We ran r2SCAN+rVV10 on the cesium potassium silver sulfide CsK2AgS2 (Pnnm) and found that its energy above the ground-state hull is 0.0 meV per atom, its E_coh is 3.04 eV per atom and its theoretical density is 3.39 g/cc.
When electrons in CH4CsN3 (Pnma) is calculated with HSE06 + spin-orbit coupling, the Seebeck coefficient at 600 K and a carrier concentration of 1e+18 cm⁻³ is -746 μV/K, the Seebeck coefficient at 600 K and a carrier concentration of 1e+19 cm⁻³ is -547 μV/K, the Seebeck coefficient at 600 K and a carrier concentration of 1e+20 cm⁻³ is -348 μV/K and the Seebeck coefficient at 600 K and a carrier concentration of 1e+21 cm⁻³ is -145 μV/K.
When Ta3Rh intermetallic (Cmcm) is calculated with r²SCAN, the average DOS within approximately ±0.2 eV of the Fermi level is 0.720 states/eV per atom, the shear modulus (VRH average) is 83.59 GPa, the modulus of elasticity (Hill average) is 223.3 GPa, the VRH Poisson's ratio is 0.336, the polycrystalline P-wave velocity is 4.598 km/s and the v_t (polycrystal) is 2.286 km/s.
When TaScSi2O8 (I-4m2) is calculated with r²SCAN, the vibrational free energy at 50 K is 90 meV per atom, the vibrational free energy at 100 K is 90 meV per atom, the vibrational free energy at 200 K is 84 meV per atom, the vibrational free energy at 298 K is 73 meV per atom, the vibrational free energy at 600 K is 7 meV per atom and the vibrational free energy at 1000 K is -133 meV per atom.
When AgMg(110) on BN(0001) (layered boron nitride structure) is calculated with r2SCAN+rVV10, the film–substrate separation is 3.81 Å.
When monoclinic aluminum niobate (C2/m) is calculated with HSE, the atomic volume is 11.7 Å³ per atom.
When ordered VW2.5Mo0.5 (Pbam) is calculated with r²SCAN, the perceptual lightness L* is 79, the color coordinate a* is 2, the b* is 1 and the CIELAB chroma C* is 3.
We ran r2SCAN+rVV10 on the rubidium palladium phosphide Rb2PdP2 (Cmcm) and found that its rms displacement u_rms of Rb along [100] at T = 298 K is 0.150 Å, its root-mean-square displacement of rubidium atoms along b at 298 K is 0.163 Å, its rms displacement of Rb along c at 298 K is 0.155 Å, its rms displacement u_rms of Pd along [100] at T = 298 K is 0.139 Å, its root-mean-square displacement of palladium atoms along b at 298 K is 0.119 Å and its rms displacement of Pd along c at 298 K is 0.104 Å.
We ran r2SCAN+rVV10 on ordered K0.625Na0.375I (R-3m) and found that its mean Bader effective charge Q_B of K is 0.82 e, its mean Bader effective charge Q_B of Na is 0.88 e and its mean Bader effective charge Q_B of I is -0.84 e.
When BSeCl (C2/m) is calculated with r2SCAN + spin-orbit coupling, the VB spin splitting is 0.00 meV, the α (VB spin splitting) is 0.00 eV Å, the conduction-band spin splitting is 0.00 meV and the k-linear conduction-band spin-splitting coefficient is 0.00 eV Å.
When TiB2 on InGaAs2(110) is calculated with r2SCAN with HSE06 band edges (remark: this method failed a lab check: a barrier's change between two contacts on one III–V crystal; this method failed a lab check: a barrier's change between two nitrides or other such compounds on Si or Ge), the Schottky barrier to the valence band is 0.83 eV.
When NaBi3O10As2 (P1) is calculated with r²SCAN, the mean Bader effective charge Q_B of Na is 0.90 e, the mean Bader effective charge Q_B of Bi is 2.02 e, the mean Bader effective charge Q_B of As is 2.79 e and the mean Bader effective charge Q_B of O is -1.25 e.